Simulation summary

Sn3(PO4)2 (C2/c) / r2SCAN / electrons per atom (filled shells, O 2p): 5.0 / band centre from the valence band top (filled shells, O 2p): -4.02 eV
C7H7Cl2CuN7 (P-1) / r²SCAN+rVV10 / electrons per atom (filled shells, H 1s): 0.7 / band centre from the valence band top (filled shells, H 1s): -5.90 eV / electrons per atom (filled shells, Cl 3p): 5.7 / band centre from the valence band top (filled shells, Cl 3p): -1.47 eV
BeGa₂I₄ (Cm, no. 8) / r²SCAN+rVV10 / electrons per atom (filled shells, Ga 4s): 1.9 / band centre from the valence band top (filled shells, Ga 4s): -3.57 eV / electrons per atom (filled shells, Ga 4p): 1.1 / electrons per atom (filled shells, I 5p): 5.1 / band centre from the valence band top (filled shells, I 5p): -2.03 eV
CaAuZnGa₂ (Imm2, no. 44) / r2SCAN / electrons per atom (filled shells, Au 5d): 9.7 / band centre from the Fermi level (filled shells, Au 5d): -5.12 eV / electrons per atom (filled shells, Zn 3d): 10 / band centre from the Fermi level (filled shells, Zn 3d): -7.53 eV / electrons per atom (filled shells, Ga 4s): 1.3 / band centre from the Fermi level (filled shells, Ga 4s): -6.56 eV
MgMn4Sn6 (I-42m) / r2SCAN / electrons per atom (filled shells, Mn 3d): 5.8 / band centre from the Fermi level (filled shells, Mn 3d): -2.57 eV / electrons per atom (filled shells, Sn 5s): 1.6 / band centre from the Fermi level (filled shells, Sn 5s): -7.44 eV / electrons per atom (filled shells, Sn 5p): 2.8 / band centre from the Fermi level (filled shells, Sn 5p): -3.21 eV
Hf₂Ru₅B₂Sb (P4/mbm, no. 127) / r2SCAN / electrons per atom (filled shells, Hf 5d): 2.8 / band centre from the Fermi level (filled shells, Hf 5d): -2.81 eV / electrons per atom (filled shells, Ru 4d): 7.4 / band centre from the Fermi level (filled shells, Ru 4d): -2.74 eV / electrons per atom (filled shells, B 2p): 2.4 / band centre from the Fermi level (filled shells, B 2p): -4.23 eV
Ta₃O₂ (Aem2, no. 39) / r2SCAN / electrons per atom (filled shells, Ta 5d): 3.6 / band centre from the Fermi level (filled shells, Ta 5d): -2.74 eV / electrons per atom (filled shells, O 2p): 4.9 / band centre from the Fermi level (filled shells, O 2p): -6.19 eV
YAgBr₄ (C2/m, no. 12) / r²SCAN+rVV10 / electrons per atom (filled shells, Ag 4d): 9.9 / band centre from the valence band top (filled shells, Ag 4d): -2.27 eV / electrons per atom (filled shells, Y 4d): 1.7 / electrons per atom (filled shells, Br 4p): 5.4 / band centre from the valence band top (filled shells, Br 4p): -2.79 eV